First-principles data

According to DFT-PBEsol, AuPdCa in Imma has a near-Fermi-level density of states (DOS, window half-width ≈ 0.2 eV) of 0.307 states/eV per atom, a Hill shear modulus of 43.28 GPa, an E_VRH of 114.2 GPa, a Voigt-Reuss-Hill Poisson ratio ν_VRH of 0.320, a vL (polycrystal) of 4.082 km s⁻¹ and a speed of sound (shear waves, polycrystal) of 2.101 km s⁻¹.
At the DFT-r2SCAN level, CuAsOSe in P2₁ shows a F_vib(50 K) of 39 meV/atom, a F_vib(100 K) of 34 meV/atom, a F_vib(200 K) of 13 meV/atom, a F_vib(298 K) of -17 meV/atom, a F_vib(600 K) of -152 meV/atom and a F_vib(1000 K) of -389 meV/atom.
At the r2SCAN + spin-orbit coupling level, C₁₆H₁₄IN₅ in P2₁ shows a hole-band spin splitting of 0.00 meV and a spin-orbit-induced spin splitting in the conduction band of 5 meV.
According to r2SCAN+rVV10, NbRb₃S₄ in Pnma has a bulk/shear modulus ratio of 2.26, a longitudinal sound velocity vL of 3.17 km s⁻¹, a shear wave velocity of 1.67 km s⁻¹, an average elastic wave velocity vm of 1.87 km s⁻¹, a T_Debye of 176 K and a minimum lattice thermal conductivity of 0.36 W/mK.
According to PET-MAD-S 1.6 (machine-learned potential), Ga₂LiSc in R3̄m has a ΔEf of -0.49 eV atom⁻¹.
At the r2SCANh level, yttrium zirconate in P1̄ shows a magnetization M of 0.00 μB per atom.
At the r2SCAN + spin-orbit coupling level, electrons in SrZrSe3 in Pnma (remark: The undoped crystal's own electrons and holes change the coefficient by 10 μV/K or more up to 10¹⁹ per cm³ at 600 K and up to 10¹⁹ at 900 K, and the second set's often at heavier doping and lower temperature too. Those values hang on the gap, and on giving electrons and holes the same relaxation time. r2SCAN usually makes a gap too narrow. HSE06 gives these bands a gap of 0.69 eV) shows an absolute Seebeck coefficient S(T = 900 K) at doping level N = 1e+18 cm⁻³ of -17 uV/K, an absolute Seebeck coefficient S(T = 900 K) at doping level N = 1e+19 cm⁻³ of -193 uV/K, an absolute Seebeck coefficient S(T = 900 K) at doping level N = 1e+20 cm⁻³ of -206 uV/K and an absolute Seebeck coefficient S(T = 900 K) at doping level N = 1e+21 cm⁻³ of -61 uV/K.
At the r2SCAN+rVV10 level, amorphous indium-germanium-selenium (17 at.% In, 15 at.% Ge and 68 at.% Se) (remark: a learned potential made the glass; its conductivities tend to be high) shows a κ_min (Cahill-Pohl, 300 K) of 0.30 W/mK, a high-temperature k_min from the Cahill model of 0.31 W/mK, a speed of sound (longitudinal) of 2.49 km s⁻¹ and a transverse speed of sound of 1.38 km s⁻¹.
At the r2SCAN + spin-orbit coupling level, free holes in GaCdAgTe₃ in Cm (remark: The undoped crystal's own electrons and holes change the coefficient by 10 μV/K or more up to 10¹⁹ per cm³ at 600 K and up to 10¹⁹ at 900 K, and the second set's often at heavier doping and lower temperature too. Those values, of which some even have their sign reversed, hang on the gap, and on giving electrons and holes the same relaxation time. r2SCAN usually makes a gap too narrow. HSE06 gives these bands a gap of 0.61 eV) shows an absolute Seebeck coefficient S(T = 600 K) at doping level N = 1e+18 cm⁻³ of 27 uV/K, an absolute Seebeck coefficient S(T = 600 K) at doping level N = 1e+19 cm⁻³ of 321 uV/K, an absolute Seebeck coefficient S(T = 600 K) at doping level N = 1e+20 cm⁻³ of 176 uV/K and an absolute Seebeck coefficient S(T = 600 K) at doping level N = 1e+21 cm⁻³ of 48 uV/K.
At the r2SCAN+rVV10 level, rhombohedral YOF(0001)/hexagonal Co(0001) (remark: this method missed its lab check) shows an out-of-plane optical permittivity ε∞,⊥ of the film of 3.11.
According to DFT-HSE06, VP₂S₆ in P1 has a calculated direct band gap of 1.32 eV.
At the r2SCAN+U level, MoAlSc₂O₆ in R3 shows a ⟨V_Bader⟩(Sc) of 8.5 Å3, a ⟨V_Bader⟩(Al) of 3.3 Å3, a ⟨V_Bader⟩(Mo) of 12.3 Å3 and a ⟨V_Bader⟩(O) of 12.7 Å3.
At the r2SCAN+U level, GaPdNiF₆ in C2/c (absolute temperature 300 K) shows a κL along a of 3.8 W/mK, a lattice thermal conductivity along the b axis of 4.0 W/mK and a lattice part of the thermal conductivity along c of 1.4 W/mK.
At the r2SCAN+rVV10 level, Bi₄Ca₁₂N₃S in Im3̄m shows a ΔEf of -1.29 eV atom⁻¹.
According to DFT-HSE06, BiLi₅S₄ in Immm has a calculated direct band gap of 2.70 eV and a mass density of 3.26 g/cm³.
At the DFT-r2SCAN level, Cu₄Tb₃Ge₄ in Immm shows a shortest Cu–Ge bond length of 2.47 angstrom and a shortest Tb–Ge bond length of 2.93 angstrom.
According to r2SCAN+rVV10, UCCl in C2/m has a volume of 19.9 A^3/atom.
According to r2SCAN+D3(BJ)-ATM, the (100) surface of ZnSeF in C2 (thickness t = 17.0 Å) (remark: doubtful: it includes the strain energy of another functional's geometry) has a surface formation energy of 0.40 J m⁻².
At the r2SCAN+U level, the F 1s core level of NiMnF6 in R-3 shows an electron binding energy with the valence band edge Ev taken as zero of 681.79 eV.
At the DD-RSH-CAM level, a neutral oxygen monovacancy (site 1 of 4) in JBW-type silica (36-atom supercell) shows a calculated widest DOS gap near the Fermi level EF of 9.765 eV and a calculated E_gap (HOMO-LUMO) of 9.765 eV. Experiment gives undoped SiO2 (amorphous) a band gap of 9.1 eV.
At the r2SCAN+rVV10 level, orthorhombic SrSnO₃(010)/triclinic Nb₂Se₉(001) shows an interfacial work of separation of 0.334 J m⁻², a minimum distance across the interface d_min of 3.26 angstrom and an interfacial dipole energy of -1.14 eV.
At the DFT-r2SCAN level, Nb₁₆Li₁₂K₃RbO₃₂ in P3̄m1 shows a B0 of 162 GPa.
According to r2SCAN+rVV10, In2Te2Se in Cc (at 600 K) has a cubic anharmonicity of the forces at classical thermal amplitudes as a percentage of the harmonic term of 29, a percent of heat-carrying phonon scattering due to four-phonon processes of 29 and a percentage of lattice thermal conductivity from wave-like tunnelling of 14.
At the DFT-r2SCAN level, In4Sb3Se in I-42m shows an energy below which phonons contribute half of the electrical resistivity at 77 K of 4.7 meV.
According to DFT (LDA), AlGaS₂Se in Cm (+1% (100) biaxial strain, out-of-plane dimension fixed) has a lowest zone-centre optic mode frequency (negative when imaginary) of 87.87 cm⁻¹.
According to r2SCAN+DMFT at 600 K, RuZnO₄ in P2/c has a minimum of the magnetic-ion character at the VBM and at the CBM (DMFT, 0 if gapless or if the gap is set by a wide band) of 0.00 %.
According to GLLB-SC, RbTe in P6̄2m has a calculated band gap Eg of 1.49 eV.
According to r2SCAN+U, the (110) surface of Mn₃Co₂O₈ in Pmn2₁ (outermost layer O, subsurface Mn (out of MnO), O (out of MnO₂), MnO (out of MnO₂), O (out of MnO), O and MnO) has a vertical relaxation of surface oxygen (negative towards the centre of the slab) of 0.06 angstrom.
According to DFT-HSE06, lithium replacing zinc in kesterite ZnCu₂GeTe₄ has a (0/-1) CTL above the VBM of 0.02 eV and a (0/-1) CTL below the CBM of 0.53 eV.
According to DFT-r2SCAN, RuY₃Si₃ in Pnma has a DOS at EF of 0.41 per eV per atom.
According to DFT-PBEsol, the (112̄0) surface of Zn₃HgS₃Se in R3m (thickness t = 7.8 Å) has a surface electron affinity of 4.20 eV.
At the DFT-r2SCAN level, SrZrPt2Zn2 in P-3m1 shows a reflectance trough wavelength of 480 nm and a reflectance R(λ_dip) of 44 %.